Q: What does r2SCAN give for hexagonal RaThN2 (#194)?
A: The conventional cell volume (8 atoms) is 163.7 Å³.

Task: estimate the r2SCAN result for Mg8NiSn2 (Immm).
Answer: cell volume V 464.2 Å³, number of atoms in the cell 22 and volume per atom 21.10 Å³

Task: estimate the MACE-MPA-0 (machine-learned potential) result for BaScGeSi (Amm2).
Answer: unit cell volume 217.7 Å³ and number of formula units Z 2

Q: What does r2SCAN give for monoclinic Ba2Mg3Pt2 (#12)?
A: The conventional cell volume (Z = 2) is 372.4 Å³.

Task: estimate the r2SCAN result for cubic Ni6GaSi (#225).
Answer: unit cell volume (32 atoms) 343.0 Å³ and volume per atom 10.72 Å³

Task: estimate the PBEsol result for orthorhombic MgZnO2 (#59).
Answer: unit-cell volume 76.27 Å³ and number of formula units Z 2

Task: estimate the r²SCAN+D3(BJ) result for triclinic C4H10N4O2 (#2) (remark: doubtful: the cell isn't fully relaxed).
Answer: volume of the conventional unit cell 325.7 Å³ and number of formula units Z 2

Task: estimate the r²SCAN+rVV10 result for LiVS2 (P63mc).
Answer: cell volume V 124.7 Å³ and number of formula units Z 2

Task: estimate the PBE+U result for NaTlCr4O8 (Pmmn).
Answer: cell volume (28 atoms) 349.7 Å³

Task: estimate the r2SCAN result for Ba2Te2SeS (P1).
Answer: unit cell volume 220.9 Å³ and number of formula units Z 1

Task: estimate the PBE result for orthorhombic RuNiSnSi (#31).
Answer: volume of the conventional unit cell 127.7 Å³, number of formula units Z 2 and volume per atom 15.96 Å³

Task: estimate the r2SCAN result for orthorhombic CsTmZnSe3 (#63).
Answer: conventional cell volume (Z = 4) 716.6 Å³

Task: estimate the r2SCAN result for K2MoOCl5 (I4mm).
Answer: unit cell volume 461.4 Å³, number of formula units Z 2 and volume per atom 25.63 Å³

Task: estimate the PBEsol result for tetragonal Sc2FeAl4Ge2 (#139).
Answer: unit-cell volume 300.2 Å³, number of formula units Z 2 and volume per atom 16.68 Å³

Task: estimate the r2SCAN result for cubic Zr6SnBi (#200).
Answer: unit cell volume 181.8 Å³ and number of atoms in the cell 8

Task: estimate the PET-MAD-S 1.6 (machine-learned potential) result for trigonal Ta2SiGe3 (#156) (remark: doubtful: it relaxed to a cell whose proportions differ from the given one's by over 8%).
Answer: unit cell volume 133.8 Å³, number of atoms in the cell 6 and volume per atom 22.30 Å³